First-principles data

1. Rb2VI5Br in I4mm: PBEsol+DMFT γ 90.99 mJ/(mol K²)
2. Ba3In2Si2 in Immm: r²SCAN convex hull distance ΔE_hull 61 meV/atom, cohesive energy (E_coh) 3.42 eV per atom, D(E_F) 0.38 per eV per atom, Sommerfeld constant without mass enhancement 6.37 mJ/(mol K²), theoretical density 4.86 g/cm³